Calculated properties

With PBEsol+DMFT at 600 K, paramagnetic, we obtain for layered LiCrO2 (R-3m) (double counting: following, kelvin: 600) a paramagnet's gap by DMFT of 2.8 eV, a paramagnet's largest lasting local moment along one axis by DMFT of 2.9 μB and a largest instantaneous local moment along one axis by DMFT of 3.03 μB. Calculations on Heusler Co2VSi (double counting: fixed, kelvin: 600) with PBEsol+DMFT at 600 K with a fixed double counting, paramagnetic yield a paramagnet's gap by DMFT of 0.0 eV, a mass enhancement by DMFT of 1.9, an electronic heat capacity coefficient γ by DMFT, per formula unit of 39.6 mJ/(mol K²), a paramagnet's largest lasting local moment along one axis by DMFT of 0.6 μB and a largest instantaneous local moment along one axis by DMFT of 1.84 μB. With PBEsol+DMFT at 600 K with a fixed double counting, paramagnetic, we obtain for TiVH (#129) (double counting: fixed, kelvin: 600) a paramagnet's gap by DMFT of 0.0 eV, a mass enhancement by DMFT of 1.3, an electronic heat capacity coefficient γ by DMFT, per formula unit of 9.2 mJ/(mol K²), a paramagnet's largest lasting local moment along one axis by DMFT of 0.3 μB and a largest instantaneous local moment along one axis by DMFT of 1.93 μB. Calculations on Mn3RhC (#221) (double counting: fixed, kelvin: 600) with PBEsol+DMFT at 600 K with a fixed double counting, paramagnetic yield a paramagnet's gap by DMFT of 0.0 eV, a paramagnet's largest lasting local moment along one axis by DMFT of 3.0 μB and a largest instantaneous local moment along one axis by DMFT of 3.28 μB.